First-principles data

Within PBEsol, Si: the Si(001) surface with 3 N and 2 O added, structure 9ae45a is found to have an energy referenced to the starting point of -4.30 eV.